DFT results

Formula & Space group & Functional & Result \\
\hline
HfZrO4 & I-4m2 & vdW-DF-cx & unit cell volume 169.0 Å³; number of atoms in the cell 12; volume per atom 14.08 Å³ \\
hexagonal ordered Si0.5Ge0.5 & P-6m2 & GGA-PBEsol & unit cell volume (4 atoms) 85.00 Å³ \\
trigonal Si5C & P3m1 & HSE06 hybrid DFT & volume of the unit cell (Z = 1) 99.97 Å³ \\
monoclinic nickel disulfide (NiS2) & P2_1/c & GGA-PBE & unit cell volume (Z = 2) 119.4 Å³; volume per atom 19.90 Å³ \\
rhombohedral NiIn2SnO6 & R3 & r2SCAN meta-GGA & unit cell volume (hexagonal axes, 30 atoms) 355.7 Å³; volume per atom 11.86 Å³ \\
orthorhombic ordered Sn0.5Si0.5O2 & Cmmm & r2SCAN meta-GGA & cell volume V (12 atoms) 118.3 Å³ \\
orthorhombic perovskite rubidium niobate & - & GGA-PBE & unit cell volume (10 atoms) 145.0 Å³ \\
orthorhombic CdSr2RhO5 & Immm & SevenNet-0 (machine-learned potential) & cell volume V 265.4 Å³; number of atoms in the cell 18 \\